r2SCAN meta-GGA gives Ni$_{3}$PdSi$_{4}$ (P2$_{1}$/m, no. 11) a G of 79.9 GPa, a tensile modulus of 208 GPa, a Poisson's ratio ν of 0.30, a crystal density of 6.48 g/cm³, a K of 176 GPa and a universal anisotropy index (5G_V/G$_{R}$ + K$_{V}$/K$_{R}$ − 6) of 1.7.
r2SCAN with HSE06 band edges predicts that a Ge antisite on the Cd site in chalcopyrite cadmium germanium phosphide (I$\bar{4}$2d, no. 122) has a (1+/2+) double donor level above the valence band of 0.74 eV, a (1+/2+) double donor level below the conduction band of 0.93 eV, a (0/1+) donor level above the valence band of 1.00 eV and a (0/1+) donor level below the conduction band of 0.67 eV.
r2SCAN meta-GGA predicts that CsTlCl$_{2}$ (Fm$\bar{3}$m, no. 225) has a cell volume per atom of 32.0 Å³/atom.
r2SCAN+rVV10 gives Na2Sc2HfSe6 (C2/m) a 3d-projected electron count per Sc site in the occupied bands of 1.6, a 5d-projected electron count per Hf site in the occupied bands of 2.6, a 4p-projected electron count per Se site in the occupied bands of 4.8 and an occupied Se 4p band centre relative to the VBM of -2.27 eV.
GLLB-SC gives lithium aluminate (P6$_{3}$/mmc, no. 194) (at 4 GPa) a harmonic mean of the directional hole effective masses of 1.324 m₀.
r2SCAN+rVV10 gives TlZnInS$_{3}$ (P2$_{1}$/m, no. 11) a m$_{h}$* along a of 0.43 m₀, a b-axis hole mass m$_{h}$,b of 0.81 m₀ and an out-of-plane hole effective mass (⊥ ab) of 8.1 m₀.
r2SCAN+rVV10 gives I4/mmm CaO$_{2}$ (001) on P2/c LuTaO$_{4}$ (11$\bar{1}$) an interfacial work of separation of 0.96 J/m^2, a shortest nearest-neighbor distance across the interface of 2.25 Å and a potential step due to the interface dipole of -1.48 eV.
HSE06 hybrid DFT predicts that a B–N defect pair (B$_{\mathrm{Si}}$–N$_{\mathrm{Si}}$) in diamond cubic silicon (Fd$\bar{3}$m, no. 227) has a magnetic moment (q = 0) of 0 Bohr magnetons and a magnetic moment (q = -1) of 1 Bohr magnetons.
DFT (PBEsol) gives Cd$_{3}$Zn$_{2}$STe$_{4}$ (R3m, no. 160) a m$_{e}$* of 0.07 m₀.
DD-RSH-CAM gives C incorporated on the N sublattice in ZnGa$_{3}$ON$_{3}$ (P1, no. 1) (Wyckoff site 1a, x = 0.49, y = 0.5, z = 0.19) a (1-/0) acceptor level above the valence band of 1.29 eV and a (1-/0) acceptor level below the conduction band of 1.92 eV.
r2SCAN meta-GGA predicts that La$_{8}$RhIn$_{2}$ (C2/m, no. 12) has an elastic constant C$_{46}$ of 1.8 GPa.
PET-MAD-S 1.6 (machine-learned potential) gives Sc$_{3}$Ga$_{4}$Si$_{2}$ (P$\bar{6}$2m, no. 189) a heat of formation of -0.54 eV/atom.